{"formula": "InSnTe", "sg": "R-3m", "xc": "HSE06", "theoretical band gap [eV]": 0.33}
{"formula": "CdO8Sn3Zn", "sg": "Cm", "case": "+1.5% uniaxial strain along [010], other dimensions held", "xc": "r²SCAN+D3(BJ)-ATM", "theoretical band gap [eV]": 1.84}
{"formula": "MgP4Si2Zn", "sg": "Cm", "xc": "DD-r²SCANH", "theoretical band gap [eV]": 1.28}
{"formula": "SrPd2Ga3", "sg": "P6/mmm", "xc": "WC", "theoretical band gap [eV]": 0.00}